Simulation summary

Q: What does r2SCAN+rVV10 give for PtPb4 (space group P4/nbm)?
A: The free-carrier plasma frequency along the direction where it is highest is 5.14 eV and the plasma frequency anisotropy (ωp,max − ωp,min) is 0.41 eV.

Q: What does r2SCAN+rVV10 give for Ca7Zn4Ga4 (space group Immm)?
A: The free-carrier plasma frequency along the direction where it is highest is 5.52 eV and the plasma frequency anisotropy (ωp,max − ωp,min) is 4.49 eV.